First-principles data

YVIr₂Sb₂ in Pmn2₁, #31 by DFT-r2SCAN => n(Sb 5s) per atom summed over filled states 1.5, occupied Sb 5s band centre relative to the VBM -10.09 eV, n(Sb 5p) per atom summed over filled states 3.5, occupied Sb 5p band centre relative to the VBM -3.58 eV